Calculated properties

Within r2SCAN+rVV10 with HSE06 band edges, Br on S's site in InS in R3m (site 3a at 0 0 0.29, in the growth that favours it most) is found to have a formation energy ΔEf with the Fermi level at the center of the bandgap of 0.55 eV.
Within r2SCAN+rVV10 with HSE06 band edges, a Mg-for-In substitution in ordered InAs0.5P0.5 in I-42d, no. 122 (in the growth that favours it most) is found to have a formation energy ΔEf with the Fermi level at the center of the bandgap of 0.60 eV.
Cl on O's site in ZnRh2O4 in Fd-3m (in the growth that favours it most) was studied in r2SCAN with HSE06 band edges, where its formation energy ΔEf with the Fermi level at the center of the bandgap equals 2.13 eV.
Within r2SCAN+rVV10 with HSE06 band edges, a vacancy on the S sublattice in orpiment (arsenic trisulfide) in P21/c, no. 14 (site 4e at 0.39 0.62 0.9, in the growth that favours it most) (remark: further charges may be stable) is found to have a formation energy ΔEf with the Fermi level at the center of the bandgap of 0.72 eV.
Be on the Ge site in Ag2BeGeSe4 in I-4, no. 82 (in the growth that favours it most) was studied in r2SCAN with HSE06 band edges (remark: further charges may be stable), where its formation energy ΔEf with the Fermi level at the center of the bandgap equals 0.96 eV.
Within r2SCAN with HSE06 band edges, a Zn interstitial in calcite-type zinc carbonate (in the growth that favours it most) (remark: further charges may be stable) is found to have a formation energy ΔEf with the Fermi level at the center of the bandgap of 4.05 eV.
Within r2SCAN with HSE06 band edges, a vacancy on the Se sublattice in ordered Ba0.5Sr0.5ZnOSe in P3m1, no. 156 (site 1a at 0 0 0.7, in the growth that favours it most) is found to have a formation energy ΔEf with the Fermi level at the center of the bandgap of 1.39 eV.
Within r2SCAN with HSE06 band edges, a N-for-O substitution in X1-LSO (site 4e at 0.29 0.06 0.3, in the growth that favours it most) is found to have a formation energy ΔEf with the Fermi level at the center of the bandgap of 1.59 eV.
Within r2SCAN with HSE06 band edges, S on the P site in CdGa4P4S in R3m, no. 160 (site 3a at 0 0 0.05, in the growth that favours it most) is found to have a formation energy ΔEf with the Fermi level at the center of the bandgap of 0.31 eV.
An O-for-Sb substitution in DyPtSb in F-43m, no. 216 (in the growth that favours it most) was studied in r2SCAN with HSE06 band edges, where its formation energy ΔEf with the Fermi level at the center of the bandgap equals 4.05 eV.
Within r2SCAN with HSE06 band edges, P on Ga's site in Ga5P3Se3 in Pmm2 (site 1a at 0 0 0, in the growth that favours it most) (remark: further charges may be stable) is found to have a formation energy ΔEf with the Fermi level at the center of the bandgap of 2.08 eV.
Within r2SCAN+rVV10 with HSE06 band edges, Sb vacancy in Sr2MgBiSb in Cmc21 (in the growth that favours it most) is found to have a formation energy ΔEf with the Fermi level at the center of the bandgap of 1.45 eV.
Cd on the Zn site in Cd2ZnTe2Se in Cmc21, no. 36 (in the growth that favours it most) was studied in r2SCAN+rVV10 with HSE06 band edges, where its formation energy ΔEf with the Fermi level at the center of the bandgap equals -0.05 eV.
Within r2SCAN+rVV10 with HSE06 band edges, Pr on the Na site in NaPrTe2 in Fd-3m, no. 227 (in the growth that favours it most) (remark: further charges may be stable) is found to have a formation energy ΔEf with the Fermi level at the center of the bandgap of -1.04 eV.
Within r2SCAN+rVV10 with HSE06 band edges, F on Se's site in Hg2P2Se6 in C2/c (site 8f at 0.21 0.11 0.16, in the growth that favours it most) is found to have a formation energy ΔEf with the Fermi level at the center of the bandgap of 0.88 eV.
Within r2SCAN with HSE06 band edges, Bi on the Cd site in Ag3BiCd2O6 in C2/m, no. 12 (in equilibrium with the phases into which the crystal would decompose) (remark: further charges may be stable; Its formation energy is below zero at every Fermi level, so either the crystal takes up this defect in bulk, or a competing phase that would limit it isn't listed) is found to have a formation energy ΔEf with the Fermi level at the center of the bandgap of -0.49 eV.